Simulation summary

K2Ag2Te3 in Cmcm; r2SCAN+rVV10; unit cell volume: 862.1 Å³; number of atoms in the cell: 28; volume per atom: 30.79 Å³
CoNi5 in P2/m; PBEsol; volume of the conventional unit cell (6 atoms): 62.19 Å³